When BeCN2 in Cm is calculated with r2SCAN and r2SCAN+rVV10, the highest polar longitudinal frequency is 1748 cm-1.
When P63/mmc Ti2AlN(0001) on P63/mmc WS2(0001) is calculated with r2SCAN+rVV10, the shortest distance across is 2.39 Å and the interface dipole is 0.239 eV.
When F on S's site in CdSbS2Cl in Pnma (site 4c at 0.05 0.25 0.61, in the growth that favours it most) is calculated with r2SCAN with HSE06 band edges (remark: further charges may be stable), the formation energy with Fermi level at valence band top (charge +1) is -0.84 eV and the formation energy with Fermi level at valence band top (charge -1) is 2.98 eV.
We ran r2SCAN+rVV10 on a Ti3AlN(100)/BaPd(010) stack and found that its work of separation is 1.50 J/m², its shortest distance across is 2.53 Å and its contact potential is 2.10 eV.
When Ag10CaSr in #47 is calculated with DFT-r2SCAN, the unscreened plasma energy of free electrons is 6.37 eV, the least unscreened plasma energy over polarisations is 5.40 eV, the lowest plasmon is 3.36 eV, the width of clear window above plasmon is 0.00 eV, the plasmonic quality −ε1/ε2 at 633 nm is 2.6 and the sunlight absorbed by an opaque piece is 20 %.
We ran DFT-r2SCAN on Lu2Sc3S6 in C2/m and found that its electrons per atom (filled shells, Lu 5d) is 2.2, its electrons per atom (filled shells, Lu 4f) is 14, its band centre from the Fermi level (filled shells, Lu 4f) is -6.01 eV, its electrons per atom (filled shells, Sc 3d) is 1.8, its electrons per atom (filled shells, S 3p) is 4.7 and its band centre from the Fermi level (filled shells, S 3p) is -5.02 eV.
We ran r2SCAN+rVV10 shifted to the HSE06 gap on C8H10O8P2U in #14 and found that its refractive index at long wavelengths is 1.74, its electronic permittivity is 3.01, its refractive index at 589 nm is 1.77, its birefringence at long wavelengths is 0.161, its birefringence at 589 nm is 0.176 and its Abbe number is 28.
We ran DFT-r2SCAN on Cu2BaGe in #59 and found that its volume is 22 Å³ per atom.
When AlZn2AuLa in #44 is calculated with DFT-r2SCAN, the unscreened plasma energy of free electrons is 4.85 eV, the least unscreened plasma energy over polarisations is 4.27 eV, the lowest plasmon is 12.38 eV, the plasmonic quality −ε1/ε2 at 633 nm is 0.33, the sunlight absorbed by an opaque piece is 37 % and the daylight through a 10 nm film is 28 %.
We ran DFT-r2SCAN on Sr4Nb5O15 in C2/m and found that its states at the Fermi level is 0.21 per eV per atom.
We ran DFT-HSE06 on a complex of an aluminum vacancy and calcium on the lanthanum site in rhombohedral lanthanum aluminate in #167 (remark: the host may rearrange around Ca_La–v_Al(0); a level of Ca_La–v_Al may be missing) and found that its binding energy (positive if they attract) (between neutral defects) is 1.76 eV.
We ran r2SCAN with spin–orbit coupling on MoW2Te4Se2 in #156 (remark: The undoped crystal's own electrons and holes change the coefficient by 10 μV/K or more up to 10¹⁸ per cm³ at 300 K, up to 10¹⁹ at 600 K and up to 10²⁰ at 900 K, and the second set's often at heavier doping and lower temperature too. Those values, of which some even have their sign reversed, hang on the gap, and on giving electrons and holes the same relaxation time. r2SCAN usually makes a gap too narrow. HSE06 gives these bands a gap of 0.38 eV) and found that its undoped Seebeck coefficient with scattering by density of states (600 K) is -46 μV/K and its undoped Seebeck coefficient with scattering by density of states (900 K) is -76 μV/K.
We ran DFT-r2SCAN on PtNi2Mg8 in #12 and found that its mean Bader charge (Mg) is 1.44 e, its mean Bader charge (Ni) is -3.71 e and its mean Bader charge (Pt) is -4.10 e.
We ran r2SCAN+rVV10 on amorphous Hf59Al34Ti7 oxide (remark: a learned potential made the glass) and found that its density is 7.350 g/cm³, its Young's modulus is 146.839 GPa, its mean coordination of the cations is 5.759, its mean bond length is 2.018 Å and its formation energy is -3.534 eV/atom.
We ran DFT-r2SCAN on AgB3O5 in Pna21 (at 300 K) and found that its lattice thermal conductivity is 2.2 W/(m K), its isotopically pure lattice thermal conductivity is 2.3 W/(m K), its lattice thermal conductivity in 100 nm grains is 2.1 W/(m K), its lattice thermal diffusivity is 0.93 mm²/s, its isochoric heat capacity is 2.40 MJ/(m³ K) and its heat capacity weighted anharmonic linewidth percent of frequency is 1.8.
We ran DFT-r2SCAN on Y6ZnSi2S14 in P3 and found that its bulk modulus is 71 GPa.